## Co4InGe6 (I-42m)
r2SCAN meta-GGA results
density of electronic states at εF: 0.46 per eV per atom

## monoclinic Mo₂Nb₄Ti₃ (C2/m)
r2SCAN meta-GGA results
density of electronic states at εF: 1.08 per eV per atom

## cubic AlGaNi₂ (Fm3̄m)
r2SCAN meta-GGA results
density of electronic states at εF: 0.41 per eV per atom

## tetragonal AlRh₂Ca (P4/mmm)
r2SCAN meta-GGA results
density of electronic states at εF: 0.37 per eV per atom